## Rh2Zn3 (I4/mmm), spin-orbit: if heavy
DFT (r2SCAN) results
logarithmic average phonon frequency ω_log: 13.0 meV
r2SCAN λ⟨ω²⟩ with spin-orbit correction where applied: 62 meV²

## HfCuNaTe2S (Cmcm, #63)
DFT (r2SCAN) results
D(EF) with spin-orbit interaction: 0.009 per eV per atom

## YScTe2 (yttrium scandium telluride) (Imm2, #44)
hybrid DFT (HSE06) results
calculated band gap: 0.00 eV

## intermetallic Ba3Mg7Ga4 (C2/m, #12)
DFT (r2SCAN) results
wavelength of the dip in R(λ): 520 nm
R at the reflectance dip: 54 %

## LaYGa2Al2 (P-3m1), neutral La interstitial, 24-atom cell, from the pure elements
DFT-LDA results
remark: doubtful: it includes the strain energy of another functional's geometry
defect formation enthalpy ΔHf: 1.28 eV

## CaLa2AlO (P4/mmm)
DFT (PBEsol) results
lowest zone-center optical phonon frequency (negative if imaginary): 78.90 1/cm
phonon-limited basal-plane resistivity at 300 K: 28.93 uOhm cm
c-axis ρe-ph at 300 K: 38.48 uOhm cm
λ: 0.256
electronic mean free path ℓ at 300 K: 8.043 nm

## amorphous Hf31.1Al5.5O49.5N14
r2SCAN+rVV10 results
remark: a learned potential made the glass
mass density: 9.01 g/cm³

## Ba3TiS5 (barium titanium sulfide) (I4/mcm, #140), Nb_Ti
r2SCAN+rVV10 with HSE06 band edges results
remark: further charges may be stable
300 K emission peak width (FWHM) for capture of a VBM hole by the 0 charge state: 0.36 eV

## intermetallic YNi2Sn (Pmma, #51)
DFT (r2SCAN) results
spectral width of the hyperbolic regime: 0.00 eV
mean imaginary part of the interband dielectric function from 800 to 2500 nm: 46

## intermetallic MgHfCo2 (Fm-3m, #225)
DFT (r2SCAN) results
absorption cross section per unit volume of a small sphere in water from 400 to 700 nm: 14 μm²/μm³
absorption cross section per unit volume of a small sphere in water from 700 to 1350 nm: 4.8 μm²/μm³

## Mg3Pd4As (R-3m)
DFT (r2SCAN) results
Vzz at the As nucleus: -2.46 ×10²¹ V/m²
arsenic electric field gradient (EFG) asymmetry parameter: 0.00
magnitude of the As quadrupole coupling constant: 18.5 MHz
maximum arsenic nuclear quadrupole resonance (NQR) frequency: 9.25 MHz

## Fr2YAgF6 (Fm-3m)
hybrid DFT (HSE06) results
calculated direct band gap: 5.42 eV
calculated electronic band gap Eg with SOC included: 5.09 eV
calculated Eg^dir (with SOC): 5.33 eV